Ag2MnF6 (C2/m) / r²SCAN+U / conduction-band effective mass: 2.40 mₑ
Rb4Au2IBr (P2/m) / r²SCAN+rVV10 / conduction-band effective mass: 0.56 mₑ
orthorhombic gadolinium hafnium oxide Gd2HfO5 (Pnma) / r2SCAN meta-GGA / conduction-band effective mass: 0.61 mₑ
ordered MoSSe0.5Te0.5, sheet, biaxial strain ε∥ = +2.4% / GGA-PBEsol / conduction-band effective mass: 0.48 mₑ
Cs3NbO2S2 (Imm2), on the lattice of Cs3VO2S2 / GGA-PBEsol / conduction-band effective mass: 0.60 mₑ
monoclinic thallium barium thorium selenide Tl2BaThSe4 (P2/m) / r²SCAN+rVV10 / conduction-band effective mass: 0.96 mₑ
rhombohedral magnesium yttrium oxide Mg3Y2O6 (R3m) / r²SCAN+D3(BJ)-ATM (remark: doubtful) / conduction-band effective mass: 0.69 mₑ
tetragonal Cs2ZrBr2F4 (I4/mmm) / r²SCAN+rVV10 / conduction-band effective mass: 10.00 mₑ
TlNb3VCl11 (Pnma) / r²SCAN+U / conduction-band effective mass: 47.00 mₑ
rhombohedral sodium calcium lead bromide Na2CaPbBr6 (R3) / r²SCAN+rVV10 / conduction-band effective mass: 1.40 mₑ
orthorhombic SrYAgSeS2 (Cmcm) / r2SCAN meta-GGA / conduction-band effective mass: 0.84 mₑ
HgCd7S6Se2 (P3m1) / r²SCAN-L / conduction-band effective mass: 0.11 mₑ